{"compound": "Ti2PdAu2", "space_group": "Cmcm", "method": "r²SCAN", "d ln M/d ln V": 0.76, "bulk modulus [GPa]": 157}
{"compound": "Er2Ni3B6", "space_group": "Cmmm", "method": "r²SCAN", "remark": "4f moments left out", "d ln M/d ln V": 5.71, "bulk modulus [GPa]": 201}
{"compound": "Cr4Mn5Al", "space_group": "P4/mmm", "method": "r²SCAN", "d ln M/d ln V": 0.93, "bulk modulus [GPa]": 83.1}
{"compound": "TaMnSi", "space_group": "Amm2", "method": "r²SCAN", "d ln M/d ln V": 2.38, "bulk modulus [GPa]": 170}
{"compound": "Ni2FeRhO6", "space_group": "R3", "method": "r2SCAN+U", "d ln M/d ln V": 0.52, "bulk modulus [GPa]": 201}
{"compound": "Y5CoRh4", "space_group": "P4/mmm", "method": "r²SCAN", "d ln M/d ln V": 2.03, "bulk modulus [GPa]": 105}
{"compound": "La4RuN", "space_group": "C2/m", "method": "r2SCAN+rVV10", "d ln M/d ln V": -7.80, "bulk modulus [GPa]": 31.8}
{"compound": "Y2S", "space_group": "P4/nmm", "method": "r2SCAN+rVV10", "d ln M/d ln V": -0.54, "bulk modulus [GPa]": 69.3}
{"compound": "Ba8Fe8O21", "space_group": "P1", "method": "r2SCAN+U", "d ln M/d ln V": 0.13, "bulk modulus [GPa]": 100}
{"compound": "Sc2Ni6B", "space_group": "Fm-3m", "method": "r²SCAN", "d ln M/d ln V": 2.06, "bulk modulus [GPa]": 176}
{"compound": "WNi3Pt4", "space_group": "I4/mmm", "method": "r²SCAN", "d ln M/d ln V": 2.78, "bulk modulus [GPa]": 249}
{"compound": "Ti2CrNi9", "space_group": "P4/mmm", "method": "r²SCAN", "d ln M/d ln V": 1.79, "bulk modulus [GPa]": 205}
{"compound": "TaMn2Ni9", "space_group": "P4/mmm", "method": "r²SCAN", "d ln M/d ln V": 0.60, "bulk modulus [GPa]": 201}
{"compound": "FeCo5", "space_group": "P-62m", "method": "r²SCAN", "d ln M/d ln V": 0.53, "bulk modulus [GPa]": 215}
{"compound": "Ba2Ni2Ga", "space_group": "R-3m", "method": "r2SCAN+rVV10", "d ln M/d ln V": -2.19, "bulk modulus [GPa]": 24.9}
{"compound": "CoRh7", "space_group": "Fm-3m", "method": "r²SCAN", "d ln M/d ln V": 1.24, "bulk modulus [GPa]": 266}
{"compound": "Ti7Cl16", "space_group": "P21/c", "method": "r2SCAN+U", "d ln M/d ln V": 0.10, "bulk modulus [GPa]": 14.6}
{"compound": "TiRhIn", "space_group": "P4/mmm", "method": "r²SCAN", "d ln M/d ln V": 4.32, "bulk modulus [GPa]": 137}
{"compound": "Zr6TiIn5", "space_group": "P2/m", "method": "r²SCAN", "d ln M/d ln V": 1.18, "bulk modulus [GPa]": 99.9}
{"compound": "Y4CBiSb", "space_group": "Cmcm", "method": "r2SCAN+rVV10", "d ln M/d ln V": -2.26, "bulk modulus [GPa]": 70.6}
{"compound": "Ba17Sr12", "space_group": "R3m", "method": "r²SCAN", "d ln M/d ln V": 0.18, "bulk modulus [GPa]": 9.2}
{"compound": "MnFe4SiB2", "space_group": "I4/mcm", "method": "r²SCAN", "d ln M/d ln V": 1.07, "bulk modulus [GPa]": 206}
{"compound": "Ru2Sb3Te", "space_group": "Pm", "method": "r²SCAN", "d ln M/d ln V": 1.30, "bulk modulus [GPa]": 112}
{"compound": "CrMnIr6", "space_group": "P-6m2", "method": "r²SCAN", "d ln M/d ln V": 2.59, "bulk modulus [GPa]": 293}